Computed values

| formula | symmetry | theory | remark | net magnetic moment μ [μ_B/atom] |
|---|---|---|---|---|
| Cd2Mn3O8 | C2/m | r2SCAN+U | - | 0.69 |
| Ru3FeLa4As4O4 | No. 111 | DFT-r2SCAN | - | 0.08 |
| TcAgNaCl6 | No. 163 | DFT-r2SCAN | - | 0.00 |
| Cu3Mo | No. 221 | DFT-HSE06 | not the ground state | 0.75 |
| GdSiBr | No. 164 | r2SCAN+rVV10 | - | 0.00 |
| Cu3Mg2Y3 | No. 193 | DFT-r2SCAN | - | 0.04 |
| Au4Ag2Pd3 | No. 157 | DFT-r2SCAN | - | 0.00 |
| ZrPu2Na3S6 | No. 12 | DFT-r2SCAN | - | 0.92 |
| tetratitanium heptoxide | No. 2 | DFT-PBE | - | 0.08 |
| CoMn2Cr | No. 225 | LDA (VWN) | doubtful | 1.23 |
| LiGdTe2 | R-3m | r2SCAN+rVV10 | - | 0.00 |
| NiNa2O2 | No. 166 | r2SCAN+rVV10 | - | 0.31 |